Calculated properties

Mg2HfAl5 in I4/mmm / DFT-r2SCAN / unscreened intraband plasma energy 5.00 eV / lowest unscreened intraband plasma energy over electric-field directions 4.87 eV / energy of the lowest-lying plasmon 15.34 eV / −Re(ε)/Im(ε) at a wavelength of 633 nm 0.17 / opaque-surface solar absorptance α_sol 34 % / T_lum (film thickness 10 nm) 12 %
tetragonal Hf5AlSn2 in I4/mcm / DFT-r2SCAN / unscreened intraband plasma energy 2.35 eV / lowest unscreened intraband plasma energy over electric-field directions 1.90 eV / energy of the lowest-lying plasmon 17.94 eV / opaque-surface solar absorptance α_sol 47 % / T_lum (film thickness 10 nm) 31 % / bandwidth of hyperbolic dispersion 0.00 eV